Calculated properties

r2SCAN run on Pt1 Tm2(100) surface (Pnma), top layer Tm, then Tm and Pt finished: change in distance of the outermost Tm atoms from the slab midplane on relaxation = -0.35 Å
r2SCAN run on Au1 In4 La1 (Cmcm) finished: 450 nm reflectance = 63 %, 550 nm reflectance = 63 %, 633 nm reflectance = 64 %, 650 nm reflectance = 64 %
vdW-DF2 run on Pt2 Pu1 Si2 (P4/nmm), +1.5% (001) biaxial strain (remark: not the ground state) finished: average DOS within approximately ±0.2 eV of the Fermi level = 1.532 states/eV per atom, spin polarization around the Fermi energy = 70.44 %, largest local magnetic moment (spin contribution) = 5.086 μB
r2SCAN with spin–orbit coupling run on I1 Mn1 O2 Sr1 (Cmcm) finished: orbital magnetic moment of iodine with spins along the b axis = 0.000 μB
r2SCAN+U run on Mn3Cr2V(PO4)6 (P1) finished: effective density of states for holes at T = 300 K = 6e+20 per cm³, splitting between the top valence band and the next same-spin band = 0.06 eV, energy distance to the opposite-spin VBM = 0.76 eV
HSE06 with spin–orbit coupling run on Ge/GaAs0.875P0.125 on Ge(110) finished: valence band step from GaAs₀.₈₇₅P₀.₁₂₅ to Ge = 0.617 eV, theoretical Eg(Ge) = 0.716 eV, theoretical Eg(GaAs₀.₈₇₅P₀.₁₂₅) = 1.388 eV
r2SCAN run on NaCrHfS4 (P2/m) finished: energy above hull (E_hull) = 0.0 meV per atom, E_coh = 4.76 eV/atom, ρ_calc = 4.18 g/cc, formation energy E_f calculated with spin–orbit coupling (SOC) = -1.513 eV/atom
r2SCAN+rVV10 run on C6H4BrCu2N5 (Cc) finished: theoretical minimum direct band gap = 1.48 eV
r2SCAN run on Co2 Ni5 Pd4 (C2/m) finished: cobalt 3d occupation number per atom = 7.6, DOS-weighted average of E − EF over occupied Co 3d states = -2.98 eV, nickel 3d occupation number per atom = 8.8, DOS-weighted average of E − EF over occupied Ni 3d states = -2.11 eV, palladium 4d occupation number per atom = 9.3, DOS-weighted average of E − EF over occupied Pd 4d states = -3.38 eV
r2SCAN run on Cm2O2Se (P-3m1) finished: m* of holes parallel to the (001) plane = 0.76 m_e, mh* along c = 4.0 m_e
r2SCAN run on Zr2TaIr3 (Immm) finished: elastic tensor component C44 = 121 GPa, elastic tensor component C55 = 59.4 GPa, elastic tensor component C66 = 107 GPa
r2SCAN run on alpha-BeO, beryllium–oxygen divacancy finished: E_bind (V(Be)⁰ + V(O)²⁺ ⇌ (V(Be)–V(O))²⁺, energy cost of separating the pair) = 1.61 eV, E_bind (V(Be)¹⁻ + V(O)²⁺ ⇌ (V(Be)–V(O))¹⁺, energy cost of separating the pair) = 2.68 eV, E_bind (V(Be)²⁻ + V(O)²⁺ ⇌ (V(Be)–V(O))⁰, energy cost of separating the pair) = 3.77 eV, E_bind (V(Be)²⁻ + V(O)¹⁺ ⇌ (V(Be)–V(O))¹⁻, energy cost of separating the pair) = 2.29 eV, E_bind (V(Be)²⁻ + V(O)⁰ ⇌ (V(Be)–V(O))²⁻, energy cost of separating the pair) = 0.50 eV